formula, space group, case, method, remark, result
PaPuMoO6, P-31c, -, r²SCAN, -, magnetization 0.63 T
CrPt5Sb, "P4/mmm, no. 123", -, r²SCAN, -, main component Vzz of the EFG tensor at Cr -0.61 ×10²¹ V/m²; asymmetry parameter of the electric field gradient at Cr 0.00; Cr quadrupolar coupling constant CQ (absolute value) 2.21 MHz; highest ν_NQR(Cr) 1.11 MHz; main component Vzz of the EFG tensor at Sb -4.34 ×10²¹ V/m²; asymmetry parameter of the electric field gradient at Sb 0.00
SrPb2Bi, P4/mmm, -1.6% biaxial strain in the (110) plane, HSE, -, lowest zone-center optical phonon frequency (negative if imaginary) 13.25 cm⁻¹
AgGa2Sn, "C2/c, no. 15", -, r²SCAN, -, main component Vzz of the EFG tensor at Ag 5.35 ×10²¹ V/m²; asymmetry parameter of the electric field gradient at Ag 0.73; main component Vzz of the EFG tensor at Ga 4.08 ×10²¹ V/m²; asymmetry parameter of the electric field gradient at Ga 0.72; Ga quadrupolar coupling constant CQ (absolute value) 16.9 MHz; highest ν_NQR(Ga) 9.15 MHz
LaRh3PtB, "P6/mmm, no. 191", -, r²SCAN, -, modulus of elasticity in shear 68 GPa; modulus of elasticity 182 GPa
MgGaAl, F-43m, -, r²SCAN, -, bare Drude plasma energy 3.74 eV; lowest plasmon energy 0.91 eV; optical transparency window width ΔE above the plasmon 0.00 eV; solar-weighted absorptance of an optically thick sample 44 %; visible transmittance T_vis at a film thickness of 10 nm 8 %; mean imaginary part of the interband dielectric function from 800 to 2500 nm 4.8
calcite-type nickelous carbonate, -, -, r2SCAN+U, -, highest phonon frequency ω_max 1565 cm⁻¹; maximum longitudinal phonon frequency at the Gamma point 1565 cm⁻¹; first moment of the normalized phonon density of states 587 cm⁻¹; Debye characteristic temperature from the first moment of the phonon spectrum 1125 K; width of the largest phonon bandgap 312 cm⁻¹; ZPE 109.1 meV per atom
Y2TiPt3Ge4, "P-4m2, no. 115", -, r²SCAN, -, average Bader volume per Y atom 15.7 Å^3; average Bader volume per Ti atom 11.2 Å^3; average Bader volume per Pt atom 24.4 Å^3; average Bader volume per Ge atom 17.5 Å^3
C6H4N4O3Zn, P21/c, "H vacancy, site 4e at 0.47 0.63 0.23, in equilibrium with the phases into which the crystal would decompose", r2SCAN+rVV10 with HSE06 band edges, further charges may be stable, ΔEf(q = +1) with the Fermi energy at the VBM -0.48 eV; ΔEf(q = 0) with the Fermi energy at the VBM 1.87 eV; ΔEf(q = -1) with the Fermi energy at the VBM 4.57 eV
HgCdSe2, "Cm, no. 8", mobile holes (h⁺), HSE06 with spin–orbit coupling, -, "(PF/τ)_max (300 K, abs(S) ≥ 100 μV/K) 5.9 ×10¹⁰ W/(m K² s); (PF/τ)_max (600 K, abs(S) ≥ 100 μV/K) 23 ×10¹⁰ W/(m K² s)"
"melt-quenched amorphous Al-Si-Zr-Y-O-N (cation ratio Al:Si:Zr:Y = 50:24:20:6, N/(N+O) = 0.31)", -, -, r2SCAN+rVV10, a learned potential made the glass, material density 3.759 g/cm3; modulus of elasticity 150.928 GPa; cation coordination number (mean) 4.797; average nearest-neighbor bond length 1.937 Å; per-atom formation energy -2.636 eV per atom
P-3m1 NiTe2(0001) on P213 OsSi(100), -, -, r2SCAN+rVV10, -, minimum interfacial distance 2.54 Å; dipole-induced potential shift at the interface -0.191 eV
RbLu(SO4)2, "P2/c, no. 13", for T = 600 K, r²SCAN, -, a-axis lattice thermal conductivity of a single 100 nm grain 0.63 W/(m·K); lattice thermal conductivity along the c axis within a single 100 nm grain 0.88 W/(m·K)
Ca3ZnTaNbO9, "P3m1, no. 156", -, LDA, doubtful: it includes the strain energy of another functional's geometry, heat of formation -3.11 eV per atom
LaFe, "R-3m, no. 166", -, r2SCAN+rVV10, -, imaginary part of the interband dielectric function at 3 eV 13; imaginary part of the interband dielectric function at 5 eV 6.0
beta-trisilicon tetranitride, -, nearest-neighbor Mg_Si–Vac_N pair, HSE, -, binding energy for Mg_Si^{×} + Vac_N^{•} -> (Mg_Si–Vac_N)^{•} (positive means attraction) 3.78 eV; binding energy for Mg_Si′′ + Vac_N^{•} -> (Mg_Si–Vac_N)′ (positive means attraction) 3.11 eV; binding energy for Mg_Si′′ + Vac_N^{×} -> (Mg_Si–Vac_N)′′ (positive means attraction) 1.61 eV; binding energy for Mg_Si′′ + Vac_N′ -> (Mg_Si–Vac_N)′′′ (positive means attraction) -0.28 eV
NdTmS3, "P21/m, no. 11", -, r²SCAN, -, neodymium 5d occupation number per atom 1.8; thulium 5d occupation number per atom 1.8; sulfur 3p occupation number per atom 4.7; DOS-weighted average of E − E_VBM over occupied S 3p states -2.25 eV
NdPt4Ge12, Im-3, -, r²SCAN, -, bare Drude plasma energy 3.66 eV; lowest plasmon energy 17.26 eV; solar-weighted absorptance of an optically thick sample 39 %; visible transmittance T_vis at a film thickness of 10 nm 26 %; mean imaginary part of the interband dielectric function from 800 to 2500 nm 50
HfNbSi2C4, "P3m1, no. 156", -, r²SCAN, -, lowest zone-center optical phonon frequency (negative if imaginary) 59.74 cm⁻¹
Zr3Fe8Ga, P3m1, -, r2SCAN with spin–orbit coupling, -, spin magnetisation 1.03 T
Hf4AuC2As, "P-6m2, no. 187", -, r²SCAN, -, Hf-5d N(EF) per eV per Hf atom 0.54; Au-5d N(EF) per eV per Au atom 0.090; C-2p N(EF) per eV per C atom 0.10; As-4s N(EF) per eV per As atom 0.003; As-4p N(EF) per eV per As atom 0.26
MgO, Fm-3m, Al on Mg's site next to F on O's site, r²SCAN, -, metastable (2+/+) thermodynamic transition level above the valence band edge 5.22 eV; metastable (+/0) thermodynamic transition level above the valence band edge 5.17 eV
MgPd3, "Pmmn, no. 59", -, EAM (force field), -, volume 16.2 Å3/atom
MgCl2·H2O, Pnma, "(102) surface, ending in half a plane of Cl over Cl, from the bulk band edges", r2SCAN+rVV10, -, surface electron affinity χ 2.03 eV